Simulation summary

Q: What does r²SCAN+U+rVV10 give for NaTl2VCl6 (space group C2/m)?
A: The effective mass of holes in the b direction is 1.8 m_e.

Task: estimate the r²SCAN+rVV10 result for monoclinic Na2InNp3Te6 (space group C2/m).
Answer: cohesive energy per atom 4.08 eV/atom and ρ 6.74 g cm⁻³

Task: estimate the DFT-r2SCAN result for Sn as a dilute alloying solute in ε-Fe5Al8 (remark: it replaces Al; with a chemical potential of -0.25 eV for the replaced atom).
Answer: solution energy referenced to the solute's elemental chemical potential 1.28 eV

Task: estimate the linear response in r²SCAN result for Zr2O (space group P-3m1).
Answer: total EPC strength 0.36

Task: estimate the r²SCAN+D4 result for orthorhombic La2ZnO4 (space group Pnma).
Answer: ρ 5.66 g cm⁻³ and E_compound − E_competing phases 48 meV atom⁻¹

Task: estimate the r²SCANh result for PbHg15Cd16O32 (space group C2/m).
Answer: theoretical band gap 1.6 eV

Q: What does DFT-r2SCAN give for tetragonal Y2NiGa7 (space group P4mm)?
A: The EFG Vzz (Ni) is -0.44 ×10²¹ V/m², the asymmetry parameter of the electric field gradient at Ni is 0.00, the magnitude of the Ni quadrupole coupling constant is 1.71 MHz and the highest nuclear quadrupole resonance frequency of nickel is 0.856 MHz.

Q: What does DFT (LDA) give for eta-Ti3N2?
A: The density of states N(E) averaged over approximately EF ± 0.2 eV is 0.534 states/eV per atom.

Task: estimate the DFT-r2SCAN result for LaIn(AsO4)2 (space group I-4) (at 600 K).
Answer: median mean free path (MFP) of heat-conducting phonons 1.5 nm, thermal-conductivity-weighted median phonon group velocity 2.1 km/s and κ-weighted median phonon relaxation time 0.80 ps

Task: estimate the DFT-r2SCAN result for tetragonal FeRh3Zn2 (space group P4/mmm).
Answer: imaginary dielectric function ε2 (interband only) at 0.5 eV 47, imaginary dielectric function ε2 (interband only) at 0.75 eV 39, imaginary dielectric function ε2 (interband only) at 1 eV 33, imaginary dielectric function ε2 (interband only) at 1.25 eV 24, imaginary dielectric function ε2 (interband only) at 1.5 eV 25 and imaginary dielectric function ε2 (interband only) at 2 eV 23

Q: What does B3LYP give for B2 TiFe?
A: The compression modulus is 201 GPa.

Q: What does r²SCAN+U+rVV10 give for dittmarite-type NH4NiPO4·H2O?
A: The mdh* is 15 m_e, the Nv at 300 K is 1.4e+21 cm⁻³ and the VB1–VB2 splitting in the spin channel of the VBM is 0.00 eV.

Task: estimate the DFT-r2SCAN result for orthorhombic LaNi2Al3 (space group Cmcm).
Answer: G 61.4 GPa, Young's modulus of elasticity 154 GPa, Poisson's ratio 0.26, ρ 5.54 g cm⁻³, bulk modulus (K) 105 GPa and universal anisotropy index (5G_V/GR + KV/KR − 6) 0.30

Task: estimate the DFT-r2SCAN result for monoclinic NaHS3 (space group P2_1).
Answer: theoretical band gap 2.0 eV

Q: What does r²SCAN+SOC give for triclinic C8H11N3O6S (space group P-1)?
A: The spin splitting ΔEVB is 0.00 meV, the spin-splitting parameter α of the valence band is 0.00 eV Å, the spin-orbit-induced spin splitting in the conduction band is 0.00 meV and the conduction band spin splitting parameter αc is 0.00 eV Å.

Task: estimate the DFT-r2SCAN result for tetragonal Y2MgRu5Si2 (space group P4/mbm).
Answer: Y 4d orbital occupancy per atom 2.1, yttrium 4d band centre (filled states only, Fermi level at zero) -2.27 eV, Ru 4d orbital occupancy per atom 7.6, ruthenium 4d band centre (filled states only, Fermi level at zero) -1.91 eV, Si 3p orbital occupancy per atom 2.6 and silicon 3p band centre (filled states only, Fermi level at zero) -3.87 eV